Calculated properties

* Heusler Rh2MnSn in Fm-3m: PET-OMat (a learned potential that was trained on PBE), at its own relaxed structure and not DFT's conventional cell volume (Z = 4) 249.1 Å³, volume per atom 15.57 Å³
* Ca6AuIn2 in P-62m, no. 189: r²SCAN conventional cell volume 285.1 Å³, number of atoms in the cell 9
* zinc-blende GaP in F-43m, no. 216: GFN1-xTB (tight binding) conventional cell volume (Z = 4) 180.2 Å³, volume per atom 22.53 Å³
* Li2ScTaSe4 in P2/m, no. 10: PET-OMAD-S (machine-learned potential) conventional cell volume (8 atoms) 149.3 Å³, volume per atom 18.66 Å³
* Ta2V3Mn in R-3m, no. 166: r2SCAN+rVV10 conventional cell volume (hexagonal axes, Z = 3) 257.5 Å³
* LiAuF6 in R-3, no. 148: r2SCAN+rVV10 conventional cell volume (hexagonal axes) 278.6 Å³, number of formula units Z 3, volume per atom 11.61 Å³
* SrLa2PtO5 in P4/mbm, no. 127: r²SCAN conventional cell volume (18 atoms) 275.9 Å³
* inverse perovskite Ti3InN: PBEsol conventional cell volume (5 atoms) 71.45 Å³, volume per atom 14.29 Å³
* Sb3AsO2S4 in P1: r2SCAN+D4 conventional cell volume 219.1 Å³, number of atoms in the cell 10
* AuIn in Pnma, no. 62: r²SCAN conventional cell volume (8 atoms) 170.3 Å³
* LaSnSbO6 in P312, no. 149: r²SCAN conventional cell volume 128.7 Å³, number of atoms in the cell 9
* Ga5Al2As4Sb3 in R3m, no. 160: HISS conventional cell volume (hexagonal axes) 1051 Å³, number of formula units Z 3